DFT results

* ordered Cs$_{0.25}$Rb$_{0.75}$Br (space group Pm$\bar{3}$m): r²SCAN + SOC valence spin splitting 0.00 meV, valence spin splitting coefficient α 0.00 eV Å, conduction spin splitting 0.00 meV, conduction spin splitting coefficient α 0.00 eV Å